{"formula": "Al4Mo2Tb", "sg": "I4/mmm, no. 139", "xc": "r2SCAN", "volume of the unit cell (Z = 2) [Å³]": 241.2}
{"formula": "Cd5S2Se2Te", "sg": "Imm2, no. 44", "xc": "r2SCAN+rVV10", "conventional cell volume [Å³]": 562.5, "number of formula units Z": 2}
{"formula": "LuY", "sg": "Pm-3m", "xc": "PBEsol", "unit-cell volume [Å³]": 59.09, "number of formula units Z": 1}
{"formula": "lead(II) oxide", "sg": "Cmce, no. 64", "xc": "r2SCAN+rVV10", "remark": "doubtful", "unit cell volume [Å³]": 290.1, "number of atoms in the cell": 16}
{"formula": "cubic indium phosphide", "sg": "F-43m, no. 216", "xc": "PBEsol+D3(BJ)", "unit cell volume [Å³]": 197.6, "number of formula units Z": 4}
{"formula": "Cu2Zr3Y", "sg": "P4mm, no. 99", "xc": "BEEF-vdW", "volume of the unit cell (Z = 1) [Å³]": 124.7, "volume per atom [Å³]": 20.78}
{"formula": "Zn4CdO5", "sg": "I-4, no. 82", "xc": "MACE-MPA-0 (machine-learned potential)", "volume of the conventional unit cell [Å³]": 264.1, "number of formula units Z": 2, "volume per atom [Å³]": 13.20}
{"formula": "SrGaO4B", "sg": "R3, no. 146", "xc": "HSE06", "unit cell volume (hexagonal axes) [Å³]": 747.2, "number of formula units Z": 9}
{"formula": "MgCd2Ir2Ag", "sg": "I4mm", "xc": "HSE06", "volume of the unit cell (24 atoms) [Å³]": 402.5}
{"formula": "Sn5MnV2Si", "sg": "C2, no. 5", "xc": "r2SCAN", "unit-cell volume [Å³]": 350.6, "number of atoms in the cell": 18}
{"formula": "NbPo2H", "sg": "R3m, no. 160", "xc": "r2SCAN+D3(BJ)", "volume of the conventional unit cell (hexagonal axes, Z = 3) [Å³]": 262.3}
{"formula": "Sn2CSi9", "sg": "P3, no. 143", "xc": "GFN1-xTB (tight binding)", "unit cell volume [Å³]": 248.5, "number of atoms in the cell": 12, "volume per atom [Å³]": 20.71}
{"formula": "C12H9NO4", "sg": "P-1, no. 2", "xc": "r2SCAN+rVV10", "conventional cell volume [Å³]": 495.6, "number of formula units Z": 2, "volume per atom [Å³]": 9.530}
{"formula": "copper titanate", "sg": "P2_1/c, no. 14", "xc": "r2SCAN", "unit cell volume (Z = 4) [Å³]": 216.0}
{"formula": "U2OSe2", "sg": "Pnma", "xc": "r2SCAN+rVV10", "cell volume (Z = 4) [Å³]": 463.8}
{"formula": "Al12WNb2", "sg": "Cm, no. 8", "xc": "r2SCAN", "volume of the unit cell [Å³]": 493.9, "number of atoms in the cell": 30}
{"formula": "V4As2N", "sg": "Pbam, no. 55", "xc": "r2SCAN", "volume of the unit cell (14 atoms) [Å³]": 181.4}
{"formula": "YSnSi", "sg": "Fdd2", "xc": "PBEsol", "unit cell volume (24 atoms) [Å³]": 561.5, "volume per atom [Å³]": 23.39}
{"formula": "Ac6Si2O3N6", "sg": "P-1, no. 2", "xc": "r2SCAN+rVV10", "volume of the unit cell (Z = 1) [Å³]": 287.3}
{"formula": "tetragonal IrV", "xc": "MACE-MPA-0 (machine-learned potential)", "volume of the unit cell [Å³]": 27.64, "number of atoms in the cell": 2, "volume per atom [Å³]": 13.82}
{"formula": "SnPbLi2", "sg": "P4/mmm, no. 123", "xc": "PET-OMAD-S (machine-learned potential)", "unit cell volume [Å³]": 82.48, "number of formula units Z": 1, "volume per atom [Å³]": 20.62}
{"formula": "In7AlHg2Sb8Te2", "sg": "Pm, no. 6", "xc": "r2SCAN", "unit-cell volume [Å³]": 693.9, "number of formula units Z": 1, "volume per atom [Å³]": 34.69}
{"formula": "cubic yttrium oxyfluoride", "sg": "F-43m, no. 216", "xc": "SevenNet-l3i5 (machine-learned potential)", "unit cell volume (Z = 4) [Å³]": 161.0}
{"formula": "AuMgRbTe2", "sg": "I-4m2, no. 119", "xc": "PET-MAD-S 1.6 (machine-learned potential)", "unit cell volume (Z = 2) [Å³]": 310.7, "volume per atom [Å³]": 31.07}